[r²SCAN+rVV10 shifted to the HSE06 gap] monoclinic ScYSe₃ in #12: refractive index at long wavelengths = 2.72, electronic permittivity = 7.38, refractive index at 589 nm = 3.10, birefringence at long wavelengths = 0.047, birefringence at 589 nm = 0.135, onset of direct absorption at 1 per μm = 2.36 eV